At the r²SCAN+rVV10 level, WPN3 in R3m shows a unit cell volume (hexagonal axes, Z = 3) of 152.6 Å³. According to DFT (PBEsol), ruthenium arsenide in P63mc has a unit cell volume of 79.72 Å³ and a number of atoms in the cell of 4. At the MACE-MPA-0 (machine-learned potential) level, Pa3Sb4 in I-43d shows a unit cell volume of 755.5 Å³, a number of atoms in the cell of 28 and a volume per atom of 26.98 Å³. According to MACE-MPA-0 (machine-learned potential), Mn2Rh3Au3 intermetallic in P-4m2 has a unit cell volume of 124.9 Å³ and a number of atoms in the cell of 8. According to r²SCAN+U, Lu3Cr2F15 (lutetium chromium fluoride) in R-3m has a unit cell volume (hexagonal axes) of 1018 Å³ and a number of atoms in the cell of 60. At the MS2 level, cesium copper tribromide in P63/mmc shows a unit cell volume of 309.6 Å³ and a number of formula units Z of 2. According to DFT (LDA), GaSbSeTe2 in R3m has a unit cell volume (hexagonal axes) of 401.5 Å³ and a number of formula units Z of 3. According to DFT (PBEsol), rock-salt ZnTe in Fm-3m has a unit cell volume (8 atoms) of 180.2 Å³. At the DFT (PBE) level, SrCo2As2 (strontium cobalt arsenide) in I4/mmm shows a unit cell volume of 183.7 Å³, a number of formula units Z of 2 and a volume per atom of 18.37 Å³. According to DFT (r2SCAN), B2AlSb3 in Imm2 has a unit cell volume (12 atoms) of 259.7 Å³. At the DFT (PBE) level, AgRuF6 in R-3 shows a unit cell volume (hexagonal axes, Z = 3) of 410.4 Å³. According to DFT (r2SCAN), Mg2ZnGa3 in Cm has a unit cell volume (12 atoms) of 218.2 Å³. At the DFT (r2SCAN) level, Cs2Hf12N15 (cesium hafnium nitride) in C2/m shows a unit cell volume of 823.6 Å³ and a number of atoms in the cell of 58. According to revTPSS, hcp Ho in P63/mmc has a unit cell volume of 60.12 Å³, a number of atoms in the cell of 2 and a volume per atom of 30.06 Å³. At the r²SCAN+rVV10 level, Y2NiSnSe6 (yttrium nickel tin selenide) in Pmc21 shows a unit cell volume of 511.2 Å³ and a number of formula units Z of 2. At the hybrid DFT (HSE06) level, SrCd2Br6 in C2/m shows a unit cell volume (Z = 2) of 619.8 Å³. At the r²SCAN+SOC level, PtGeS in P213 shows a unit cell volume (Z = 4) of 205.0 Å³. According to EAM (force field), Fe7Ni intermetallic in Pmmm has a unit cell volume of 93.72 Å³, a number of atoms in the cell of 8 and a volume per atom of 11.71 Å³. According to DFT (r2SCAN), PdCaSb2O6 in R3 (remark: doubtful: this method may have relaxed the cell to another structure than the given one) has a unit cell volume (hexagonal axes, Z = 3) of 457.5 Å³. According to DFT (r2SCAN), InGa2Al2Sb5 in R3m has a unit cell volume (hexagonal axes, 30 atoms) of 909.7 Å³. According to hybrid DFT (HSE06), Ru2PtNiAl4 intermetallic in P4mm has a unit cell volume (Z = 1) of 104.8 Å³. At the DFT (r2SCAN) level, TlPrMo2O8 (thallium praseodymium molybdenum oxide) in P4/nnc shows a unit cell volume (Z = 2) of 383.8 Å³. According to GFN1-xTB (tight binding), Ag2CaBr4 (silver calcium bromide) in C2/m has a unit cell volume (Z = 2) of 408.1 Å³. According to DFT (PBEsol), Cr3MoRu2 intermetallic in R-3m has a unit cell volume (hexagonal axes) of 229.4 Å³ and a number of formula units Z of 3. According to DFT (PBEsol), Ba2LaCu2BiO7 in Pmm2 has a unit cell volume of 193.0 Å³, a number of formula units Z of 1 and a volume per atom of 14.85 Å³. At the r²SCAN+rVV10 level, NaRbSO4 in Cm shows a unit cell volume (14 atoms) of 216.4 Å³. At the PET-OMat-S (machine-learned potential) level, Cd5STe4 in R3m shows a unit cell volume (hexagonal axes) of 1026 Å³ and a number of formula units Z of 3. According to HISS, CuHg2AlSe2S2 in Fmm2 has a unit cell volume (32 atoms) of 748.0 Å³. At the DFT (r2SCAN) level, SrAu2Si2 (strontium gold silicide) in I4/mmm shows a unit cell volume of 198.5 Å³, a number of atoms in the cell of 10 and a volume per atom of 19.85 Å³. According to DFT (PBE), LiCuMoO4 (lithium copper molybdenum oxide) in I-4 has a unit cell volume (Z = 2) of 197.1 Å³. At the DFT (r2SCAN) level, CaCo2Ni3 intermetallic in P6/mmm shows a unit cell volume (6 atoms) of 82.80 Å³. According to DFT (r2SCAN), MgZrBi in P4/nmm has a unit cell volume of 146.6 Å³ and a number of atoms in the cell of 6.